First-principles data

At the HSE level, RbLu(SeO<sub>4</sub>)<sub>2</sub> [C2/m] shows a calculated minimum direct band gap of 6.10 eV and a calculated fundamental gap including spin–orbit effects of 5.99 eV.

According to HSE, Cs<sub>3</sub>TaO<sub>4</sub> [Pnma] has a calculated minimum direct band gap of 5.04 eV, a calculated fundamental gap including spin–orbit effects of 5.04 eV, a D<sub>calc</sub> of 5.21 g/cm3 and a signed distance to the hull of all other phases (positive above) of -121 meV/atom.

At the HSE level, chalcopyrite GaSb<sub>0.5</sub>As<sub>0.5</sub> shows a calculated minimum direct band gap of 1.07 eV. Measurements on GaSb0.5As0.5 (alloy, F-43m) find a band gap of 0.81 eV.

At the GW (G₀W₀@r2SCAN) level, MgCoF<sub>4</sub> [I4<sub>1</sub>md] shows a calculated minimum direct band gap of 6.49 eV, a calculated fundamental gap including spin–orbit effects of 6.44 eV, a Z(VBM) of 0.76 and a Z factor at the conduction band edge of 0.75.

At the HSE level, LaSbS<sub>3</sub> [P2<sub>1</sub>/c] shows a calculated minimum direct band gap of 2.51 eV, a calculated fundamental gap including spin–orbit effects of 2.24 eV and a calculated E<sub>g</sub>^dir (with SOC) of 2.48 eV.

According to HSE, zinc-blende AlP [F-43m] has a calculated minimum direct band gap of 4.21 eV. When AlP (F-43m) is measured, the smallest direct gap is 3.62 eV (zincblende, 298 K).

At the HSE level, Rb<sub>2</sub>ZnBr<sub>4</sub> [P2<sub>1</sub>/c] shows a calculated minimum direct band gap of 5.07 eV and a calculated fundamental gap including spin–orbit effects of 4.98 eV.

According to HSE, Na<sub>2</sub>Cd<sub>3</sub>Cl<sub>8</sub> [C2/m] has a calculated minimum direct band gap of 5.07 eV and a calculated fundamental gap including spin–orbit effects of 5.07 eV.